At the r2SCAN meta-GGA level, D022 TaPt3 (I4/mmm) shows a unit cell volume of 124.7 Å³, a number of formula units Z of 2 and a volume per atom of 15.59 Å³. At the GGA-PBE level, La2MoO6 (Fm-3m) shows a unit cell volume of 477.0 Å³ and a number of atoms in the cell of 36.